Computed values

With PBE+U, we obtain for Cr3Na2O8Ta [R-3m, #166] a cell volume V (hexagonal axes) of 510.7 Å³ and a number of formula units Z of 3.
With DFT (PBEsol), we obtain for Ni2Si [Fm-3m] a cell volume V of 144.9 Å³, a number of formula units Z of 4 and a volume per atom of 12.08 Å³.
With PET-OMat-S (machine-learned potential), we obtain for B3InP2Sb2 [P-4m2, #115] a cell volume V (Z = 1) of 146.1 Å³.
Calculations on Ir8PdPt [P4/m, #83] with MS-PBEl yield a cell volume V of 140.7 Å³ and a number of formula units Z of 1.
With r2SCAN+D3(BJ), we obtain for Bi2In [P6/mmm, #191] a cell volume V (3 atoms) of 91.68 Å³.
Calculations on BaGa2B2O7 [Cmcm] with HSE06 hybrid DFT yield a cell volume V of 599.3 Å³ and a number of atoms in the cell of 48.
With DFT (PBEsol), we obtain for Be2S7Zn5 [R3m, #160] a cell volume V (hexagonal axes) of 747.0 Å³ and a number of atoms in the cell of 42.
Calculations on AsSbTe3 [Pnma, #62] with r2SCAN+rVV10 yield a cell volume V (Z = 4) of 632.8 Å³ and a volume per atom of 31.64 Å³.
With DFT (PBEsol), we obtain for Ag2BaCaF2Te2 [P4mm, #99] a cell volume V (8 atoms) of 176.2 Å³.
With PET-OMAD-S (machine-learned potential), we obtain for CaGaHSi [P3m1, #156] a cell volume V of 65.79 Å³ and a number of atoms in the cell of 4.
With r2SCAN meta-GGA, we obtain for Ag3AuLa4 [P4/mmm, #123] a cell volume V of 220.6 Å³ and a number of atoms in the cell of 8.
With DFT (PBEsol), we obtain for Al3Ge2Mg3Pt [P-62m, #189] a cell volume V (Z = 1) of 157.2 Å³ and a volume per atom of 17.46 Å³.
Calculations on Sc5Si4 [C2/m, #12] with DFT (PBEsol) yield a cell volume V (18 atoms) of 328.6 Å³.
Calculations on As3Ga5P2 [R3m, #160] with DFT-LDA yield a cell volume V (hexagonal axes) of 629.9 Å³, a number of formula units Z of 3 and a volume per atom of 21.00 Å³.
With r2SCAN meta-GGA, we obtain for InGaPAs [P3m1] a cell volume V (4 atoms) of 96.98 Å³.
With DFT (PBEsol), we obtain for Mg2CrSO8 [Amm2] a cell volume V of 277.9 Å³ and a number of formula units Z of 2.